| compound | symmetry | functional | volume of the unit cell (hexagonal axes, Z = 3) [Å³] |
|---|---|---|---|
| In4Ga4As4Bi3Sb | R3m | r2SCAN+D3(BJ)-ATM | 1413 |